LiBaF$_3$ (No. 221) by r2SCAN → Raman efficiency dS/dΩ of the most intense line 0 ×10⁻⁹ per cm per sr, Raman scattering efficiency dS/dΩ summed over all modes 0 ×10⁻⁹ per cm per sr, average electronic dielectric constant 2.50
MnPt$_7$ (No. 225) by r2SCAN → Raman efficiency dS/dΩ of the most intense line 0 ×10⁻⁹ per cm per sr, Raman scattering efficiency dS/dΩ summed over all modes 0 ×10⁻⁹ per cm per sr
rocksalt BaO by r2SCAN → Raman efficiency dS/dΩ of the most intense line 0 ×10⁻⁹ per cm per sr, Raman scattering efficiency dS/dΩ summed over all modes 0 ×10⁻⁹ per cm per sr, average electronic dielectric constant 3.88 [experiment: electronic permittivity = 3.9 (from n squared)]